DFT results

| Compound | Symmetry | Theory | Result | measured |
|---|---|---|---|---|
| cubic Na6HgBr6Cl2 | Fm-3m, no. 225 | r2SCAN+rVV10 | energy above the ground-state hull 15 meV atom⁻¹; cohesive energy E_c 2.90 eV/atom; density ρ 3.80 g/cm^3; formation enthalpy with spin-orbit coupling -1.623 eV/atom | - |
| trigonal ordered K1.5Li0.5CdH4 | P-3m1, no. 164 | r²SCAN | energy above the ground-state hull 19 meV atom⁻¹; cohesive energy E_c 2.01 eV/atom; density ρ 2.66 g/cm^3 | - |
| orthorhombic Zn(VO)2(PO4)2 | Fdd2, no. 43 | r2SCAN+U | energy above the ground-state hull 54 meV atom⁻¹; density ρ 4.10 g/cm^3 | - |
| monoclinic KMn2O(HPO4)(PO4) | P21/m, no. 11 | r2SCAN+U | energy above the ground-state hull 0.0 meV atom⁻¹; density ρ 3.24 g/cm^3 | - |
| moschelite (HgI) | - | r2SCAN+rVV10 | energy above the ground-state hull 0.0 meV atom⁻¹; cohesive energy E_c 1.39 eV/atom; density ρ 7.74 g/cm^3; formation enthalpy with spin-orbit coupling -0.284 eV/atom | density = 7.7 g/cm³ (tetragonal, X-ray density), formation enthalpy = -28.91 kcal/mol for Hg2I2, or -0.3134 eV/atom (298 K) |
| monoclinic Ca2ScSbO6 | C2/m, no. 12 | r²SCAN | energy above the ground-state hull 23 meV atom⁻¹; cohesive energy E_c 5.72 eV/atom; density ρ 4.64 g/cm^3; formation enthalpy with spin-orbit coupling -2.939 eV/atom | - |
| BaNp(PO4)2 | C2/c | r²SCAN | energy above the ground-state hull 0.0 meV atom⁻¹; cohesive energy E_c 6.06 eV/atom; density ρ 5.94 g/cm^3; formation enthalpy with spin-orbit coupling -3.072 eV/atom | - |
| monoclinic K2EuGeSe5 | P21/c, no. 14 | r2SCAN+rVV10 | energy above the ground-state hull 17 meV atom⁻¹; cohesive energy E_c 3.63 eV/atom; density ρ 4.53 g/cm^3 | density = 4.404 g/cm³ (monoclinic, 167 K, calculated from X-ray cell) |
| tetragonal AgBePO4 | I-4, no. 82 | r²SCAN | energy above the ground-state hull 32 meV atom⁻¹; cohesive energy E_c 5.21 eV/atom; density ρ 4.24 g/cm^3 | - |
| Rb2NaTiBr6 | C2/m | r2SCAN+U+rVV10 | energy above the ground-state hull 1 meV atom⁻¹; density ρ 3.85 g/cm^3 | - |
| monoclinic TlScP2S7 | C2, no. 5 | r2SCAN+rVV10 | energy above the ground-state hull 0.0 meV atom⁻¹; cohesive energy E_c 3.99 eV/atom; density ρ 3.37 g/cm^3; formation enthalpy with spin-orbit coupling -0.777 eV/atom | - |
| monoclinic In3NpCl7 | Cm, no. 8 | r2SCAN+U | energy above the ground-state hull 110 meV atom⁻¹; density ρ 4.00 g/cm^3 | - |
| trigonal FrCu3O2 | P-3m1, no. 164 | r²SCAN | energy above the ground-state hull 0.0 meV atom⁻¹; density ρ 5.68 g/cm^3; formation enthalpy with spin-orbit coupling -0.800 eV/atom | - |
| triclinic LiPuH2Cl8 | P-1, no. 2 | r2SCAN+rVV10 | energy above the ground-state hull 36 meV atom⁻¹; cohesive energy E_c 3.15 eV/atom; density ρ 3.21 g/cm^3; formation enthalpy with spin-orbit coupling -1.467 eV/atom | - |
| monoclinic CuSnF6 | C2/c, no. 15 | r2SCAN+U | energy above the ground-state hull 7 meV atom⁻¹; density ρ 4.82 g/cm^3; formation enthalpy with spin-orbit coupling -2.400 eV/atom | - |
| SrGeSe3 | C2/m | r2SCAN+rVV10 | energy above the ground-state hull 63 meV atom⁻¹; cohesive energy E_c 3.91 eV/atom; density ρ 4.79 g/cm^3 | - |
| monoclinic PbSn(PO4)2 | P21/c, no. 14 | r²SCAN | energy above the ground-state hull 0.0 meV atom⁻¹; cohesive energy E_c 5.15 eV/atom; density ρ 5.38 g/cm^3; formation enthalpy with spin-orbit coupling -2.149 eV/atom | - |
| orthorhombic Al2W3O12 | - | r²SCAN | energy above the ground-state hull 12 meV atom⁻¹; cohesive energy E_c 6.43 eV/atom; density ρ 5.06 g/cm^3; formation enthalpy with spin-orbit coupling -2.585 eV/atom | density = 5080 kg/m³, or 5.08 g/cm³ |
| triclinic TlHgV2Br8 | P1, no. 1 | r2SCAN+U+rVV10 | energy above the ground-state hull 181 meV atom⁻¹; density ρ 4.83 g/cm^3; formation enthalpy with spin-orbit coupling -0.750 eV/atom | - |
| orthorhombic FrFePO4·6H2O | Imm2, no. 44 | r2SCAN+U | energy above the ground-state hull 0.0 meV atom⁻¹; density ρ 3.13 g/cm^3; formation enthalpy with spin-orbit coupling -1.441 eV/atom | - |
| trigonal ordered Ba0.5Sr0.5ZnOTe | P3m1, no. 156 | r²SCAN | energy above the ground-state hull 29 meV atom⁻¹; cohesive energy E_c 3.95 eV/atom; density ρ 5.41 g/cm^3; formation enthalpy with spin-orbit coupling -1.826 eV/atom | - |
| orthorhombic FrCdCmSe3 | Cmcm, no. 63 | r2SCAN+rVV10 | energy above the ground-state hull 0.0 meV atom⁻¹; density ρ 6.95 g/cm^3; net magnetisation 0.00 μB per formula unit; formation enthalpy with spin-orbit coupling -1.518 eV/atom | - |
| tetragonal GdAgS2 | P41212, no. 92 | r²SCAN | energy above the ground-state hull 0.0 meV atom⁻¹; cohesive energy E_c 4.73 eV/atom; density ρ 5.86 g/cm^3 | - |
| orthorhombic CsRb2CaCl5 | Immm, no. 71 | r2SCAN+rVV10 | energy above the ground-state hull 24 meV atom⁻¹; cohesive energy E_c 3.73 eV/atom; density ρ 2.81 g/cm^3 | - |